First-principles data

1. KLiTe (P4/nmm, No. 129): r²SCAN+rVV10 total magnetic moment per atom 0.00 μB/atom
2. K₂Nb₂O₅ (P4/mmm, No. 123): r2SCAN total magnetic moment per atom 0.00 μB/atom
3. GePbSe₄Tl₂ (I4̄2m, No. 121): r²SCANh total magnetic moment per atom 0.00 μB/atom
4. Li₃MnN₂ (Pn3̄m, No. 224): r2SCAN total magnetic moment per atom 0.00 μB/atom